DFT results

- Ba2Au6AlBi (R-3m): r²SCAN V/N 25.9 Å3/atom
- Cr3TiTe8 (R-3m): r²SCAN+rVV10 saturation magnetisation μ_0M_s 0.27 T, spin polarization at the Fermi level 32 %
- Cd2P3Cl (C2/c), at 300 K: r²SCAN 50% thermal conductivity accumulation frequency at 100 nm grain size 47 cm⁻¹, 90% thermal conductivity accumulation frequency at 100 nm grain size 232 cm⁻¹
- Ba₂TiPtO₆ (Fm3̄m), on the lattice of Ba2ZrPtO6: M05 theoretical E_gap 3.42 eV